Computed values

Q: What does r²SCAN give for the potassium yttrium plutonium oxide K2YPuO4 (P2/m, No. 10)?
A: The hole effective mass along the b axis is 47 mₑ and the hole mass along an axis tilted 15° from [10−1] is 48 mₑ.

Task: estimate the r²SCAN result for the magnesium cadmium sulfide MgCdS2 (Cm, No. 8).
Answer: hole effective mass along the b axis 0.49 mₑ, hole effective mass at 22 degrees from the direction perpendicular to the ab plane 1.7 mₑ and mh* (22° from a) 4.7 mₑ